## CaAg2(SeO3)2 in C2/m
r2SCAN shifted to the HSE06 gap results
static refractive index n(0): 2.01
electronic contribution to the dielectric constant: 4.03
n at 589 nm: 2.06
long-wavelength Δn: 0.200
birefringence at a wavelength of 589 nm: 0.218
Abbe coefficient: 25

## K3Tl3PbBr8 in R-3m
r2SCAN shifted to the HSE06 gap + SOC results
static refractive index n(0): 1.92
electronic contribution to the dielectric constant: 3.68
n at 589 nm: 1.99
long-wavelength Δn: 0.023
birefringence at a wavelength of 589 nm: 0.028
Abbe coefficient: 16